Calculated properties

r²SCAN+rVV10 gives P-4m2 InGaAs2(100) [zincblende (110)] on Pn-3m Cu2O(110) a minimum interfacial distance of 2.27 Å.
r²SCAN+rVV10 predicts that P-3m1 Sb2Te(0001) on R-3m MgAl2Se4(0001) has a minimum interfacial distance of 3.72 Å and an interfacial dipole shift of 0.09 eV.
r²SCAN+rVV10 gives the cubic ScSb(100)/tetragonal CuBSe₂(101) interface a minimum interfacial distance of 2.48 Å and an interfacial dipole shift of -0.19 eV.
r²SCAN+rVV10 gives the cubic Al(111)/hexagonal CdSe(11-20) interface a minimum interfacial distance of 2.51 Å and an interfacial dipole shift of -0.442 eV.
r²SCAN+rVV10 predicts that the cubic HfN(100)/cubic GaN(100) interface has a minimum interfacial distance of 2.21 Å and an interfacial dipole shift of -5.09 eV.
r²SCAN+rVV10 predicts that R-3m Sb(0001) on Pnma Cd2GeAs4(100) has a minimum interfacial distance of 2.66 Å and an interfacial dipole shift of -0.684 eV.
r²SCAN+rVV10 predicts that the rhombohedral TeO₃(01-12)/trigonal SiO₂(10-10) interface has a minimum interfacial distance of 1.63 Å.
r²SCAN+rVV10 predicts that the cubic MgPd(100)/tetragonal BaTiO₃(100) interface has a minimum interfacial distance of 2.00 Å and an interfacial dipole shift of -1.18 eV.